crystal & space group & theory & result \\
\hline
Ca₂AgCuP₂ & P-6m2, No. 187 & DFT-PBEsol & unit cell volume (Z = 1) 114.6 Å³ \\
NaAgO & F-43m, No. 216 & DFT-PBEsol & unit cell volume (12 atoms) 174.2 Å³; volume per atom 14.52 Å³ \\
LiMnO₂ & P-1, No. 2 & DFT-PBE & unit cell volume 37.87 Å³; number of formula units Z 1; volume per atom 9.467 Å³ \\
Ba₂Cu₂AsSbF₂ & P4mm, No. 99 & DFT-r2SCAN & unit cell volume (8 atoms) 173.4 Å³ \\